Q: What does SevenNet-0 (machine-learned potential) give for CuGeAs2 in I-42d?
A: The volume is 22.4 Å³ per atom.